| formula | space group | theory | result |
|---|---|---|---|
| yttrium gold titanium oxide YAuTi<sub>2</sub>O<sub>6</sub> | Pmn2<sub>1</sub>, No. 31 | PBEsol | cell volume V 234.3 Å³; number of formula units Z 2 |
| Ba<sub>3</sub>Sr<sub>4</sub>Ca<sub>2</sub>Mg<sub>6</sub>Cu<sub>6</sub>P<sub>12</sub> | P-3, No. 147 | HSE06 | cell volume V 734.6 Å³; number of atoms in the cell 33 |
| Pt-Zn compound PtZn<sub>2</sub> | P-3m1, No. 164 | vdW-DF-C09 | cell volume V (3 atoms) 42.81 Å³; volume per atom 14.27 Å³ |
| silver titanium fluoride Ag<sub>3</sub>TiF<sub>7</sub> | Cm, No. 8 | PET-OMat-S (machine-learned potential) | cell volume V (Z = 2) 341.1 Å³ |